DFT results

Holes in Ca5SnTe6 (C2/m) was studied in HSE06+SOC, where its Seebeck coefficient at 900 K and a carrier concentration of 1e+18 cm⁻³ equals 744 μV/K, its Seebeck coefficient at 900 K and a carrier concentration of 1e+19 cm⁻³ equals 545 μV/K, its Seebeck coefficient at 900 K and a carrier concentration of 1e+20 cm⁻³ equals 348 μV/K and its Seebeck coefficient at 900 K and a carrier concentration of 1e+21 cm⁻³ equals 151 μV/K.